First-principles data

rhombohedral K₂Sn(NH₂)₆ (space group No. 148) was studied in r2SCAN, where its cell volume (hexagonal axes) equals 693.0 Å³, its number of formula units Z equals 3 and its volume per atom equals 11.00 Å³.
Within rigid-ion Morse (force field), orthorhombic ZrGe₂O₆ (space group No. 21) is found to have a volume of the conventional unit cell of 364.1 Å³, a number of atoms in the cell of 18 and a volume per atom of 20.23 Å³.
tetragonal Sn₂TiSiO₈ (space group No. 119) was studied in PBEsol, where its volume of the conventional unit cell equals 272.5 Å³ and its number of atoms in the cell equals 24.
Within AM05, trigonal SrGaSb (space group No. 156) is found to have a unit cell volume (3 atoms) of 86.08 Å³.
Within PBEsol, orthorhombic Cd₃SeTe₂ (space group No. 71) is found to have a volume of the unit cell of 306.6 Å³ and a number of atoms in the cell of 12.
Ba4RhI2Cl (space group P2/m) was studied in r2SCAN+rVV10, where its cell volume V equals 306.0 Å³ and its number of atoms in the cell equals 8.
Within r2SCAN, GdNiGe2 (space group Cmcm) is found to have a unit cell volume (16 atoms) of 285.3 Å³.
Within PET-MAD-S 1.6 (machine-learned potential), rhombohedral GeSiCSn (space group No. 160) is found to have a unit cell volume (hexagonal axes) of 221.9 Å³, a number of atoms in the cell of 12 and a volume per atom of 18.49 Å³.